formula; space group; theory; remark; result
Ga3AsS3; #8; r2SCAN meta-GGA; -; "bandgap pressure coefficient α_P 107 meV/GPa; computed derivative of the band gap with respect to ln V -4.73 eV; bulk modulus 44.2 GPa"
silver aluminum selenide (AgAlSe2); #115; r2SCAN+rVV10; -; "bandgap pressure coefficient α_P 54.5 meV/GPa; computed derivative of the band gap with respect to ln V -3.42 eV; computed logarithmic volume derivative of the minimum direct bandgap -3.42 eV; bulk modulus 62.7 GPa"
Ag2AlAsSe4; #82; r2SCAN+rVV10; -; "bandgap pressure coefficient α_P -56.4 meV/GPa; computed derivative of the band gap with respect to ln V 3.14 eV; computed logarithmic volume derivative of the minimum direct bandgap 2.10 eV; bulk modulus 55.7 GPa"
Ba3Zr2VO9; #12; r2SCAN+U; -; "bandgap pressure coefficient α_P -17.8 meV/GPa; computed derivative of the band gap with respect to ln V 2.86 eV; computed logarithmic volume derivative of the minimum direct bandgap 2.69 eV; logarithmic derivative of the magnetic moment with respect to volume 0.69; bulk modulus 161 GPa"
Ba3Er2Cu2PtO10; #12; r2SCAN meta-GGA; "4f levels left out; 4f moments left out"; "bandgap pressure coefficient α_P 2.0 meV/GPa; computed derivative of the band gap with respect to ln V -0.24 eV; computed logarithmic volume derivative of the minimum direct bandgap -0.09 eV; logarithmic derivative of the magnetic moment with respect to volume 0.06; bulk modulus 118 GPa"
SrYSi4N7; #186; r2SCAN meta-GGA; -; "bandgap pressure coefficient α_P 37.4 meV/GPa; computed derivative of the band gap with respect to ln V -6.90 eV; computed logarithmic volume derivative of the minimum direct bandgap -6.67 eV; bulk modulus 185 GPa"
LiSc(BH4)4; #37; r2SCAN meta-GGA; -; "bandgap pressure coefficient α_P -132 meV/GPa; computed derivative of the band gap with respect to ln V 1.45 eV; computed logarithmic volume derivative of the minimum direct bandgap 1.43 eV; bulk modulus 11.0 GPa"
TlSmSe2; #166; r2SCAN+rVV10; 4f levels left out; "bandgap pressure coefficient α_P -116 meV/GPa; computed derivative of the band gap with respect to ln V 5.17 eV; bulk modulus 44.4 GPa"
MnMo2O8; #2; r2SCAN+U+rVV10; -; "bandgap pressure coefficient α_P -43.1 meV/GPa; computed derivative of the band gap with respect to ln V 1.22 eV; computed logarithmic volume derivative of the minimum direct bandgap 0.97 eV; logarithmic derivative of the magnetic moment with respect to volume 0.07; bulk modulus 28.3 GPa"
ScSb3Te6; #166; r2SCAN+rVV10; -; "bandgap pressure coefficient α_P -93.8 meV/GPa; computed derivative of the band gap with respect to ln V 2.59 eV; computed logarithmic volume derivative of the minimum direct bandgap 4.59 eV; bulk modulus 27.6 GPa"
W2TeS3; #187; r2SCAN+rVV10; -; "bandgap pressure coefficient α_P 8.7 meV/GPa; computed derivative of the band gap with respect to ln V -0.35 eV; computed logarithmic volume derivative of the minimum direct bandgap -1.68 eV; bulk modulus 40.3 GPa"
C6H10N8O12Sr; C2/c; r2SCAN+rVV10; -; "bandgap pressure coefficient α_P -91.8 meV/GPa; computed derivative of the band gap with respect to ln V 2.49 eV; computed logarithmic volume derivative of the minimum direct bandgap 2.49 eV; bulk modulus 27.1 GPa"